compound & space group & theory & bulk modulus B [GPa] \\
\hline
Hg2Cu2S3Te & Cm & PET-OMAD-S (machine-learned potential) & 64 \\
HfScLiCuSn4 & Pmm2 & PET-OMat-S (machine-learned potential) & 72 \\
V10Si6C & P-31m & r²SCAN & 214 \\
BaTaO3 & Pm-3m & r²SCAN & 196 \\
Pd5Au2Ga & I4/mmm & r²SCAN & 172 \\
Ag2HgSiTeS3 & Cm & r2SCAN+rVV10 & 50 \\
Fe2PdPt & Cmmm & r²SCAN & 199 \\
Ta2Sn2S6TeSe & Cm & PET-OMAD-S (machine-learned potential) & 21 \\